{"formula": "ordered In2.5Al0.5N2P", "sg": "P3m1", "xc": "GGA-PBEsol", "volume [Å³ per atom]": 17.5}